First-principles data

| Crystal | Space group | Method | Result |
|---|---|---|---|
| Cu2Ga | I4/mmm, no. 139 | r²SCAN | V/N 12.5 Å³ per atom |
| Ni2P | Fm-3m, no. 225 | r²SCAN | magnetic moment 0.00 μ_B/atom |
| SiGe5N8 | Pm, no. 6 | LDA | V/N 12.0 Å³ per atom |
| Ti6Cu2Te | Fmmm | r²SCAN+rVV10 | crystal density 6.14 g/cm³; energy above the convex hull of competing phases 91 meV/atom; E_coh per atom 4.66 eV per atom; density of states at the Fermi level 0.52 per eV per atom |